Pd₄Pt₃In (C2/m) was studied in r2SCAN (remark: metallic, and in good metals electrons carry most of the heat), where its K/μ equals 3.38, its longitudinal sound velocity equals 4.33 km/s, its transverse sound velocity equals 1.99 km/s, its mean sound velocity v_m equals 2.25 km/s, its Debye temperature θ_D equals 268 K and its minimum lattice thermal conductivity equals 0.74 W m-1 K-1.

Within r2SCAN, spinel hafnium(IV) nitride is found to have a K/μ of 2.23, a longitudinal sound velocity of 5.88 km/s, a transverse sound velocity of 3.11 km/s, a mean sound velocity v_m of 3.48 km/s, a Debye temperature θ_D of 438 K and a minimum lattice thermal conductivity of 1.2 W m-1 K-1.